## TaZn5 (space group Cmmm)
r2SCAN results
Drude plasma energy ħΩ_p: 4.94 eV
square root of the mean-square Fermi velocity: 6.64 ×10⁵ m/s
bulk resistivity × electron mean free path: 15.2 ×10⁻¹⁶ Ω m²
minimum plasma energy ħω_p: 4.35 eV
max. plasma freq.: 5.88 eV
ρλ product along the best axis: 10.9 ×10⁻¹⁶ Ω m²

## FePt2Sn4 (space group R-3m, No. 166)
r2SCAN results
Drude plasma energy ħΩ_p: 4.01 eV
square root of the mean-square Fermi velocity: 5.61 ×10⁵ m/s
bulk resistivity × electron mean free path: 20.2 ×10⁻¹⁶ Ω m²
minimum plasma energy ħω_p: 2.48 eV
max. plasma freq.: 4.58 eV
ρλ product along the best axis: 15.8 ×10⁻¹⁶ Ω m²

## Ni2Ir (space group Cmcm, No. 63)
r2SCAN results
Drude plasma energy ħΩ_p: 5.01 eV
square root of the mean-square Fermi velocity: 2.98 ×10⁵ m/s
bulk resistivity × electron mean free path: 6.82 ×10⁻¹⁶ Ω m²
minimum plasma energy ħω_p: 3.80 eV
max. plasma freq.: 5.77 eV
ρλ product along the best axis: 5.41 ×10⁻¹⁶ Ω m²

## ScMg2ZrAg2Au2 (space group P-4m2, No. 115)
r2SCAN results
Drude plasma energy ħΩ_p: 4.60 eV
square root of the mean-square Fermi velocity: 4.96 ×10⁵ m/s
bulk resistivity × electron mean free path: 12.5 ×10⁻¹⁶ Ω m²
minimum plasma energy ħω_p: 4.55 eV
max. plasma freq.: 4.71 eV
ρλ product along the best axis: 12.1 ×10⁻¹⁶ Ω m²

## Sr2CeBiO6 (space group P21/c)
r2SCAN results
Drude plasma energy ħΩ_p: 1.51 eV
square root of the mean-square Fermi velocity: 1.85 ×10⁵ m/s
bulk resistivity × electron mean free path: 40.9 ×10⁻¹⁶ Ω m²
minimum plasma energy ħω_p: 1.41 eV
max. plasma freq.: 1.60 eV
ρλ product along the best axis: 36.4 ×10⁻¹⁶ Ω m²

## Ba3Ni7B2 (space group R-3m, No. 166)
r2SCAN results
Drude plasma energy ħΩ_p: 2.42 eV
square root of the mean-square Fermi velocity: 3.00 ×10⁵ m/s
bulk resistivity × electron mean free path: 27.4 ×10⁻¹⁶ Ω m²
minimum plasma energy ħω_p: 2.07 eV
max. plasma freq.: 3.01 eV
ρλ product along the best axis: 18.8 ×10⁻¹⁶ Ω m²

## LaTa4N6 (space group Cmcm, No. 63)
r2SCAN results
Drude plasma energy ħΩ_p: 2.88 eV
square root of the mean-square Fermi velocity: 4.47 ×10⁵ m/s
bulk resistivity × electron mean free path: 30.2 ×10⁻¹⁶ Ω m²
minimum plasma energy ħω_p: 1.28 eV
max. plasma freq.: 4.65 eV
ρλ product along the best axis: 12.5 ×10⁻¹⁶ Ω m²

## CoNi2B (space group Cmcm, No. 63)
r2SCAN results
Drude plasma energy ħΩ_p: 4.89 eV
square root of the mean-square Fermi velocity: 3.52 ×10⁵ m/s
bulk resistivity × electron mean free path: 8.60 ×10⁻¹⁶ Ω m²
minimum plasma energy ħω_p: 4.69 eV
max. plasma freq.: 5.10 eV
ρλ product along the best axis: 7.77 ×10⁻¹⁶ Ω m²

## Co2N (space group Pbcn, No. 60)
r2SCAN results
Drude plasma energy ħΩ_p: 2.08 eV
square root of the mean-square Fermi velocity: 1.42 ×10⁵ m/s
bulk resistivity × electron mean free path: 17.3 ×10⁻¹⁶ Ω m²
minimum plasma energy ħω_p: 1.83 eV
max. plasma freq.: 2.28 eV
ρλ product along the best axis: 14.8 ×10⁻¹⁶ Ω m²

## Ti5AlSb2 (space group I4/mcm, No. 140)
r2SCAN results
Drude plasma energy ħΩ_p: 2.42 eV
square root of the mean-square Fermi velocity: 2.47 ×10⁵ m/s
bulk resistivity × electron mean free path: 22.4 ×10⁻¹⁶ Ω m²
minimum plasma energy ħω_p: 1.75 eV
max. plasma freq.: 3.38 eV
ρλ product along the best axis: 12.6 ×10⁻¹⁶ Ω m²

## ordered Zr1.5Ti1.5Au (space group Pmm2, No. 25)
r2SCAN results
Drude plasma energy ħΩ_p: 2.45 eV
square root of the mean-square Fermi velocity: 2.16 ×10⁵ m/s
bulk resistivity × electron mean free path: 19.4 ×10⁻¹⁶ Ω m²
minimum plasma energy ħω_p: 2.25 eV
max. plasma freq.: 2.62 eV
ρλ product along the best axis: 17.5 ×10⁻¹⁶ Ω m²

## Y2RhZn6 (space group P-3m1, No. 164)
r2SCAN results
Drude plasma energy ħΩ_p: 3.92 eV
square root of the mean-square Fermi velocity: 4.25 ×10⁵ m/s
bulk resistivity × electron mean free path: 15.0 ×10⁻¹⁶ Ω m²
minimum plasma energy ħω_p: 3.83 eV
max. plasma freq.: 4.09 eV
ρλ product along the best axis: 13.1 ×10⁻¹⁶ Ω m²